Calculations on monoclinic Al2 Cu2 S3 Te1 (C2) with r2SCAN yield a vibrational free energy at 50 K of 41 meV per atom, a vibrational free energy at 100 K of 38 meV per atom, a vibrational free energy at 200 K of 21 meV per atom, a vibrational free energy at 298 K of -5 meV per atom, a vibrational free energy at 600 K of -125 meV per atom and a vibrational free energy at 1000 K of -343 meV per atom.
With r2SCAN, we obtain for tetragonal Ba1 In2 O7 Pr2 (P4₂/mnm) a vibrational free energy at 50 K of 51 meV per atom, a vibrational free energy at 100 K of 48 meV per atom, a vibrational free energy at 200 K of 35 meV per atom, a vibrational free energy at 298 K of 13 meV per atom, a vibrational free energy at 600 K of -93 meV per atom and a vibrational free energy at 1000 K of -291 meV per atom.
With r2SCAN+rVV10, we obtain for triclinic Ag1 P15 (P-1) a vibrational free energy at 50 K of 52 meV per atom, a vibrational free energy at 100 K of 50 meV per atom, a vibrational free energy at 200 K of 37 meV per atom, a vibrational free energy at 298 K of 16 meV per atom, a vibrational free energy at 600 K of -87 meV per atom and a vibrational free energy at 1000 K of -280 meV per atom.
With r2SCAN, we obtain for tetragonal Cu2 O2 S2 Sr2 Zn1 (I4/mmm) a vibrational free energy at 50 K of 36 meV per atom, a vibrational free energy at 100 K of 32 meV per atom, a vibrational free energy at 200 K of 13 meV per atom, a vibrational free energy at 298 K of -15 meV per atom, a vibrational free energy at 600 K of -146 meV per atom and a vibrational free energy at 1000 K of -377 meV per atom.
Calculations on rhombohedral Bi1 Lu1 O3 (R3c) with r2SCAN yield a vibrational free energy at 50 K of 50 meV per atom, a vibrational free energy at 100 K of 47 meV per atom, a vibrational free energy at 200 K of 32 meV per atom, a vibrational free energy at 298 K of 9 meV per atom, a vibrational free energy at 600 K of -102 meV per atom and a vibrational free energy at 1000 K of -306 meV per atom.
With r2SCAN, we obtain for KBPO4F (Cc) a vibrational free energy at 50 K of 98 meV per atom, a vibrational free energy at 100 K of 97 meV per atom, a vibrational free energy at 200 K of 88 meV per atom, a vibrational free energy at 298 K of 74 meV per atom, a vibrational free energy at 600 K of 0.0 meV per atom and a vibrational free energy at 1000 K of -148 meV per atom.
With r2SCAN+rVV10, we obtain for rhombohedral Ca1 I8 Rb6 (R-3) a vibrational free energy at 50 K of 10 meV per atom, a vibrational free energy at 100 K of -2 meV per atom, a vibrational free energy at 200 K of -41 meV per atom, a vibrational free energy at 298 K of -93 meV per atom, a vibrational free energy at 600 K of -295 meV per atom and a vibrational free energy at 1000 K of -625 meV per atom.
Calculations on hexagonal Cr1 Ge3 Pr1 (P6₃/mmc) with r2SCAN yield a vibrational free energy at 50 K of 28 meV per atom, a vibrational free energy at 100 K of 24 meV per atom, a vibrational free energy at 200 K of 3 meV per atom, a vibrational free energy at 298 K of -28 meV per atom, a vibrational free energy at 600 K of -168 meV per atom and a vibrational free energy at 1000 K of -414 meV per atom.
With r2SCAN, we obtain for monoclinic Cd4 Hg1 O5 (C2/m) a vibrational free energy at 50 K of 39 meV per atom, a vibrational free energy at 100 K of 35 meV per atom, a vibrational free energy at 200 K of 19 meV per atom, a vibrational free energy at 298 K of -8 meV per atom, a vibrational free energy at 600 K of -130 meV per atom and a vibrational free energy at 1000 K of -351 meV per atom.
Calculations on orthorhombic Ag3 S2 Se2 V1 (Cmm2) with r2SCAN+rVV10 yield a vibrational free energy at 50 K of 30 meV per atom, a vibrational free energy at 100 K of 24 meV per atom, a vibrational free energy at 200 K of 0.0 meV per atom, a vibrational free energy at 298 K of -35 meV per atom, a vibrational free energy at 600 K of -183 meV per atom and a vibrational free energy at 1000 K of -438 meV per atom.
Calculations on sodalite-type Sr₄Al₆O₁₂Te with r2SCAN yield a vibrational free energy at 50 K of 74 meV per atom, a vibrational free energy at 100 K of 71 meV per atom, a vibrational free energy at 200 K of 60 meV per atom, a vibrational free energy at 298 K of 42 meV per atom, a vibrational free energy at 600 K of -49 meV per atom and a vibrational free energy at 1000 K of -223 meV per atom.
With r2SCAN, we obtain for tetragonal Ag2 Ge2 Sr1 (I4/mmm) a vibrational free energy at 50 K of 21 meV per atom, a vibrational free energy at 100 K of 14 meV per atom, a vibrational free energy at 200 K of -12 meV per atom, a vibrational free energy at 298 K of -51 meV per atom, a vibrational free energy at 600 K of -212 meV per atom and a vibrational free energy at 1000 K of -487 meV per atom.